Calculated properties

Within r2SCAN+U, RbFeCl₃ in C2/c is found to have a volume of 26.3 Å³ per atom.
Potassium at the barium position in barium indate (Ba₂In₂O₅) in Ima2 was studied in DD-RSH-CAM (remark: further charges may be stable), where its transition level above valence band (0/-1) equals 0.84 eV and its transition level below conduction band (0/-1) equals 2.42 eV.
CuAgB₂S₄ in I4̄ ((100)-plane biaxial strain: +2.4%) was studied in r2SCAN+D4, where its calculated smallest direct gap equals 2.332 eV.
LiRhBi₂ in P3̄m1 was studied in DFT (r2SCAN), where its bulk modulus equals 46 GPa.
Within DFT (r2SCAN), Ba₃Mg₂Au₄ in C2/m is found to have an interband ε2 (3 eV) of 4.6 and an interband ε2 (5 eV) of 5.7.
La₄Mg₃Pd in P4/mmm was studied in DFT (r2SCAN), where its nearest neighbours (La–Pd) equals 3.21 Å and its nearest neighbours (La–Mg) equals 3.41 Å.
Within r2SCAN+U+rVV10, NiNbF₈ in P2₁ (remark: the magnetic order is undecided) is found to have a net moment of 0.10 μB per atom.
Ba10Bi4O3 in I4/mmm was studied in r2SCAN+rVV10, where its calculated band gap equals 0.00 eV.
Within hybrid DFT (HSE06), RbAgThTe₃ in Cmcm is found to have a calculated band gap of 1.83 eV.
Within hybrid DFT (HSE06), W on Hf's site in HfZrO4 in Pc (an ordered alloy) is found to have a net spin moment (charge +2) of 0 μB, a net spin moment (charge +1) of 1 μB, a net spin moment (charge 0) of 2 μB and a net spin moment (charge -1) of 3 μB.
Within DFT (r2SCAN), Ni₁₂Zn₃Al in P4/mmm is found to have a plasma frequency of 4.65 eV, a rms Fermi velocity of 3.84 ×10⁵ m/s, a resistivity times mean free path of 10.3 ×10⁻¹⁶ Ω m², a lowest plasma frequency of 4.31 eV, a highest plasma frequency of 4.81 eV and a resistivity times mean free path along best axis of 9.50 ×10⁻¹⁶ Ω m².
Within r2SCAN+rVV10, LiCdCl₃ in Pnma is found to have a density of 3.27 g/cm³, an energy above competing phases of 91 meV/atom and a cohesive energy of 2.99 eV/atom.
FeAu₂ScO₆ in C2/c was studied in r2SCAN+U, where its largest spin moment within a sphere equals 3.90 μB.
CuGaAl₄Se₈ in P4̄ was studied in DFT (r2SCAN), where its volume equals 23.8 Å³ per atom.
Ca₂Y in P3̄m1 was studied in DFT (r2SCAN), where its mean Bader basin volume (Ca) equals 27.3 Å³ and its mean Bader basin volume (Y) equals 63.4 Å³.
The oxygen vacancy neighboring yttrium at the hafnium position in hafnon (hafnium silicate) was studied in hybrid DFT (HSE06), where its transition level above valence band (+1/-1) equals 3.66 eV, its transition level below conduction band (+1/-1) equals 3.58 eV, its transition level above valence band (-1/-2) equals 6.92 eV, its transition level below conduction band (-1/-2) equals 0.32 eV, its transition level above valence band (-2/-3) equals 7.09 eV and its transition level below conduction band (-2/-3) equals 0.15 eV.